Computed values

| Crystal | Space group | Theory | Isochoric heat capacity (50 K) [J/(mol K)] | Isochoric heat capacity (100 K) [J/(mol K)] | Isochoric heat capacity (200 K) [J/(mol K)] | Isochoric heat capacity (298 K) [J/(mol K)] | Isochoric heat capacity (600 K) [J/(mol K)] | Isochoric heat capacity (1000 K) [J/(mol K)] | expt. |
|---|---|---|---|---|---|---|---|---|---|
| HgCdTe2 | P-4m2 | r2SCAN+rVV10 | 57.2 | 83.6 | 95.2 | 97.6 | 99.2 | 99.6 | - |
| CaRh2P2 | I4/mmm | r²SCAN | 21.5 | 63.0 | 101.5 | 113.0 | 121.5 | 123.5 | - |
| Ca2RuO4 | Pbca | r²SCAN | 16.1 | 53.9 | 111.3 | 138.6 | 163.8 | 170.8 | - |
| Li2BaBe4O6 | P4/ncc | r²SCAN | 20 | 57 | 143 | 205 | 283 | 308 | - |
| Ag2MnSnS4 | I-42m | r²SCAN | 72.0 | 121.6 | 169.6 | 184.8 | 196.0 | 198.4 | - |
| Mg2InMoO6 | P1 | r2SCAN+U | 18 | 65 | 146 | 189 | 231 | 242 | - |
| beta-vanadium(V) oxide (V2O5) | P21/m | r2SCAN+rVV10 | 12.6 | 46.2 | 96.6 | 123.9 | 156.8 | 167.3 | V2O5 (Pmmn): heat capacity = 127.63 J/(mol K) (298 K) |
| K2HgSnSe4 | I-42m | r2SCAN+rVV10 | 96.8 | 155.2 | 185.6 | 192.8 | 197.6 | 199.2 | - |
| CrZrSbO6 | P42nm | r2SCAN+U | 15.3 | 55.8 | 124.2 | 163.8 | 205.2 | 216.9 | - |
| Hg2BeTe3 | Cmc21 | r2SCAN+rVV10 | 74.4 | 108.0 | 131.4 | 139.8 | 147.0 | 148.8 | - |
| KNiPS4 | P42/mnm | r2SCAN+rVV10 | 45.5 | 86.8 | 130.9 | 149.8 | 167.3 | 172.2 | - |
| TiSn7O16 | Immm | r²SCAN | 50 | 166 | 341 | 442 | 550 | 581 | - |